Simulation summary

Calculations on Heusler Co$_2$MnSi(1 1 0) surface (top layer Co$_2$MnSi, then Co$_2$MnSi) with r2SCAN yield a mean in-plane tensile surface stress of 1.9 N/m.
Calculations on LiCaTa2O6F (Imma) with r2SCAN yield an E$_{coh}$ (SOC) of 6.55 eV per atom.
Calculations on the Cd 3d5/2 core level of CdSiP$_2$ chalcopyrite with HSE06 yield a core-level binding energy referenced to the VBM of 401.81 eV.
Calculations on tetragonal Cu3 Ni1 Zn4 (P4/mmm) with r2SCAN yield a G-modulus of 41.6 GPa, a Young's modulus E of 114 GPa, a Poisson ratio of 0.37, a crystallographic density D$_x$ of 8.66 g/cm3, a hydrostatic bulk modulus of 141 GPa and a Ranganathan–Ostoja-Starzewski anisotropy index of 9.1.
Calculations on tetragonal Ag2 Al1 Cu1 Te4 (I$\bar{4}$) with PET-MAD-S 1.6 (machine-learned potential) yield a second-order elastic constant C$_{44}$ of 12.33 GPa, a Poisson's ratio (Voigt–Reuss–Hill average) of 0.415, a polycrystalline longitudinal elastic wave velocity v$_l$ of 3.220 km/s, a transverse wave speed c$_T$ in a polycrystalline solid of 1.228 km/s and a Debye temperature from elastic constants of 134.7 K.
With r2SCAN + SOC, we obtain for rhombohedral Ru3 Sn2 Ta2 (R3m) a r2SCAN band gap with spin-orbit coupling of 0.46 eV.
Calculations on alpha-Bi$_2$O$_2$(SeO$_3$) with r2SCAN+rVV10 yield a hole density-of-states effective mass of 3.5 mₑ, an effective density of states for holes at T = 300 K of 1.6e+20 cm^-3 and an energy offset between the first and second valence bands of 0.09 eV.
Calculations on orthorhombic Ni3 Y1 Zn2 (Cmmm) with r2SCAN yield an unscreened Drude plasma energy of 4.45 eV, a minimum unscreened plasma energy over polarizations of 3.85 eV, a lowest volume plasmon energy E$_p$ of 13.33 eV, a LSPR quality factor −ε′/ε″ (λ = 633 nm) of 0.37, a solar absorptivity of the opaque material of 35 % and a visible transmittance T$_{vis}$ at a film thickness of 10 nm of 27 %.
With r2SCAN, we obtain for K2SnSi3O9 (R3) a B$_0$ of 49 GPa.
Calculations on rhombohedral Cu6 K1 Na1 S4 (R$\bar{3}$m) with HSE06 yield a calculated smallest valence-to-conduction band separation at the same k-point of 2.01 eV.
Calculations on LaZr3 (P-6m2) with r2SCAN yield an in-plane ρ$_0$ × λ (⊥ c) of 13.62 10⁻¹⁶ Ω m² and a ρ$_{0λ}$ along c of 20.85 10⁻¹⁶ Ω m².
Calculations on triclinic C$_8$H$_{16}$Mn$_3$N$_6$O$_{16}$ (P$\bar{1}$) with r2SCAN+U+rVV10 yield a spin splitting between the valence band edges of 0.60 eV and a spin splitting between the conduction band edges of 0.02 eV.
With r2SCAN, we obtain for CsOsWO6 (Imma) a magnitude of the spin contribution to the osmium magnetic moment in the presence of SOC of 1.08 Bohr magnetons and a net spin moment μ$_S$ from a spin-orbit calculation of 0.07 μB per formula unit.
Calculations on orthorhombic Bi1 Cr1 F8 Na2 (Cmmm) with HSE06 yield a calculated smallest valence-to-conduction band separation at the same k-point of 4.68 eV and a calculated band gap with SOC of 4.20 eV.
With HSE06, we obtain for N on O's site next to Sn on In's site in InGaZnO4 (P2/m) (an ordered alloy) (remark: N_O–Sn_In(+5) may not be converged; N_O(+5) may not be converged) an association energy for Fermi level at the valence band maximum (positive means attraction) of -1.47 eV.
Calculations on electrons in the conduction band of rhombohedral Sb4 Se3 (R$\bar{3}$m) with HSE06 + SOC yield a maximum S²σ/τ at 300 K for abs(S) ≥ 100 μV/K of 15 ×10¹⁰ W/(m K² s).